DFT results

orthorhombic Tb2FeC4 (Ibam, orthorhombic) was studied in r2SCAN meta-GGA, where its energy above hull equals 2 meV/atom, its states at Fermi level equals 0.04 per eV per atom, its unenhanced Sommerfeld coefficient equals 0.63 mJ/(mol K²), its density equals 7.70 g/cm³ and its net moment without 4f moments equals 0.00 μB per formula unit.
Within r2SCAN meta-GGA, tetragonal Sc5GeTe4 (I4/m, tetragonal) is found to have an energy above hull of 26 meV/atom, a cohesive energy of 4.58 eV/atom, a states at Fermi level of 0.64 per eV per atom, an unenhanced Sommerfeld coefficient of 15.0 mJ/(mol K²), a density of 5.42 g/cm³ and a formation energy with spin-orbit coupling of -1.263 eV/atom.
orthorhombic Ti3AlN (Cmcm, orthorhombic) was studied in r2SCAN meta-GGA, where its energy above hull equals 0.0 meV/atom, its cohesive energy equals 5.57 eV/atom, its states at Fermi level equals 0.55 per eV per atom, its unenhanced Sommerfeld coefficient equals 6.50 mJ/(mol K²) and its density equals 4.44 g/cm³.
orthorhombic Hf3Ir2Si3 (Cmcm, orthorhombic) was studied in r2SCAN meta-GGA, where its energy above hull equals 46 meV/atom, its cohesive energy equals 6.96 eV/atom, its states at Fermi level equals 0.51 per eV per atom, its unenhanced Sommerfeld coefficient equals 9.60 mJ/(mol K²), its density equals 12.87 g/cm³ and its formation energy with spin-orbit coupling equals -1.038 eV/atom.
Within r2SCAN meta-GGA, tetragonal SrMg9Ga2 (I41/amd, tetragonal) is found to have an energy above hull of 31 meV/atom, a cohesive energy of 2.04 eV/atom, a states at Fermi level of 0.47 per eV per atom, an unenhanced Sommerfeld coefficient of 13.2 mJ/(mol K²) and a density of 2.65 g/cm³.
Within r2SCAN+rVV10, hexagonal NbVSe4 (P-6m2, hexagonal) is found to have an energy above hull of 26 meV/atom, a cohesive energy of 4.67 eV/atom, a states at Fermi level of 0.21 per eV per atom, an unenhanced Sommerfeld coefficient of 2.94 mJ/(mol K²) and a density of 5.88 g/cm³.
hexagonal LaPdAu (P-62m, hexagonal) was studied in r2SCAN meta-GGA, where its energy above hull equals 0.0 meV/atom, its cohesive energy equals 4.71 eV/atom, its states at Fermi level equals 0.46 per eV per atom, its unenhanced Sommerfeld coefficient equals 3.27 mJ/(mol K²), its density equals 10.87 g/cm³ and its formation energy with spin-orbit coupling equals -0.899 eV/atom.
tetragonal Sc4Sb2N (I4/mmm, tetragonal) was studied in r2SCAN meta-GGA, where its energy above hull equals 55 meV/atom, its cohesive energy equals 5.00 eV/atom, its states at Fermi level equals 0.76 per eV per atom, its unenhanced Sommerfeld coefficient equals 12.53 mJ/(mol K²), its density equals 5.16 g/cm³ and its formation energy with spin-orbit coupling equals -1.283 eV/atom.